Computed values

Crystal & Symmetry & Method & Result \\
\hline
NZr & P6$_{3}$/mmc, no. 194 & PET-OMat-S (machine-learned potential) & volume of the conventional unit cell (Z = 2) 48.60 Å³ \\
ordered Si$_{0.5}$Sn$_{0.375}$Ge$_{0.125}$ & P-43m, no. 215 & GGA-PBE & volume of the conventional unit cell 211.2 Å³; number of atoms in the cell 8 \\
SrMg2AuAg & Fmm2 & rVV10 & volume of the conventional unit cell (Z = 4) 497.2 Å³ \\
alpha-Bi$_{2}$O$_{5}$Se & - & r²SCAN0 & volume of the conventional unit cell 1023 Å³; number of formula units Z 8; volume per atom 15.98 Å³ \\
Cu$_{4}$HgS$_{3}$Se$_{2}$ & Cm, no. 8 & GGA-PBEsol & volume of the conventional unit cell (20 atoms) 384.9 Å³ \\
Sr3TaN3 & P63/m & r²SCAN & volume of the conventional unit cell 296.4 Å³; number of atoms in the cell 14 \\
Hf$_{2}$Si$_{2}$Ti & C2/m, no. 12 & GGA-PBEsol & volume of the conventional unit cell 340.6 Å³; number of atoms in the cell 20 \\
SrCaMn2Bi2H2 & P3m1 & HSE & volume of the conventional unit cell 184.2 Å³; number of formula units Z 1; volume per atom 23.03 Å³ \\